Simulation summary

compound, space group, system, method, result, observed
Mo2STe3, C2/m, "2D slab, 2 layers", HSE, surface ionization energy 4.69 eV, -
beta-beryllia, -, at 5 GPa, GGA-PBEsol, lowest optical phonon at the zone centre (negative if imaginary) 173.4 cm⁻¹; mean lattice thermal conductivity at 300 K 249.2 W/(m K); lattice thermal conductivity across the c axis at 300 K 200.6 W/(m K); lattice thermal conductivity along the c axis at 300 K 346.4 W/(m K); mean lattice thermal conductivity at 300 K with a single isotope of each element 251.8 W/(m K), "BeO (P63mc) at ambient pressure: thermal conductivity 270 W/(m K) (substrate ceramic); BeO (beryllia, P63mc) at ambient pressure: thermal conductivity 260 W/(m K) (298 K); BeO (bromellite, P63mc) at ambient pressure: thermal conductivity 370 W/(m K) (in the basal plane)"